Computed values

We ran HSE03 on ZrV (P4/nmm) and found that its electronic density of states near the Fermi level (within about 0.2 eV) is 0.763 states/eV per atom and its mean magnitude of the group velocity on the Fermi surface is 3.418 10⁵ m/s.
When monoclinic Y2AlSi (P21/m) is calculated with r²SCAN, the intraband plasma frequency is 2.31 eV, the root mean square (RMS) electron velocity on the Fermi surface is 3.75 ×10⁵ m/s, the λ × ρ_0 is 36.5 ×10⁻¹⁶ Ω m², the smallest principal plasma frequency is 0.90 eV, the maximum Drude plasma frequency is 3.76 eV and the resistivity × MFP along the best axis is 14.2 ×10⁻¹⁶ Ω m².
When orthorhombic NaPtPaSe3 (Cmcm) is calculated with HSE, the theoretical direct gap E_g^dir is 1.22 eV, the theoretical band gap with SOC is 1.11 eV and the theoretical spin-orbit-corrected direct band-gap energy is 1.15 eV.
We ran HSE on Zr on La's site in La2W2O9 (P-1) (site 2i at 0.34 0.85 0.74) (remark: further charges may be stable) and found that its charge-state transition level (+/0) referenced to the VBM is 3.77 eV and its charge-state transition level (+/0) under the CBM is 0.72 eV.
We ran r2SCAN+rVV10 on P-3m1 TiTe2(0001) on P4/mmm TaRu(110) and found that its interfacial work of separation is 1.81 J m-2, its shortest interfacial contact distance is 2.60 Å and its contact potential difference is 0.28 eV.
When a Hg antisite on the Ag site (HgAg) in monoclinic Ag2HgGeS4 (Pc) (Wyckoff site 2a, x = 0.23, y = 0.32, z = 0.75) is calculated with HSE, the charge-state transition level (+/0) referenced to the VBM is 1.52 eV and the charge-state transition level (+/0) under the CBM is 0.01 eV.
We ran PET-OMat-S (machine-learned potential) on cubic Sr4SeS3 (Pm-3m) and found that its average lattice thermal conductivity at room temperature is 7.918 W m-1 K-1 and its Tr(κ_L)/3 at room temperature with zero isotopic mass variance is 7.997 W m-1 K-1.
When hole transport in tetragonal Li2B4O7 (I41cd) is calculated with HSE06 + spin-orbit coupling (remark: The holes are so heavy that they may hop rather than move in bands, which the calculation assumes), the Seebeck coefficient S at room temperature and doping concentration 1e+18 cm⁻³ is 766 μV/K, the Seebeck coefficient S at room temperature and doping concentration 1e+19 cm⁻³ is 568 μV/K, the Seebeck coefficient S at room temperature and doping concentration 1e+20 cm⁻³ is 370 μV/K and the Seebeck coefficient S at room temperature and doping concentration 1e+21 cm⁻³ is 171 μV/K.
We ran r²SCAN on Ca2AgGaN (P21/m) and found that its imaginary part of the interband dielectric function at 0.5 eV is 37, its imaginary part of the interband dielectric function at 0.75 eV is 22, its imaginary part of the interband dielectric function at 1 eV is 21, its imaginary part of the interband dielectric function at 1.25 eV is 18, its imaginary part of the interband dielectric function at 1.5 eV is 15 and its imaginary part of the interband dielectric function at 2 eV is 9.3.
We ran PET-OMat-S (machine-learned potential) on LiYS2 (I-42d) and found that its V/N is 26 Å³ per atom.
We ran r2SCAN+rVV10 on monoclinic C23H38N2O (C2) and found that its n(C 2p) per atom summed over filled states is 2.9, its barycentre of the filled part of the C 2p band referenced to the valence band edge E_v is -4.84 eV, its n(H 1s) per atom summed over filled states is 0.7, its barycentre of the filled part of the H 1s band referenced to the valence band edge E_v is -5.17 eV, its n(O 2p) per atom summed over filled states is 4.7 and its barycentre of the filled part of the O 2p band referenced to the valence band edge E_v is -2.96 eV.
When a neutral Mo vacancy (next to 2 Co, 10 Mo and 2 Ti) in TiMo6Co (C2/m) (24-atom cell, from the pure elements) is calculated with r2SCAN+rVV10 (remark: doubtful: it includes the strain energy of another functional's geometry), the formation energy E_f is 3.2 eV.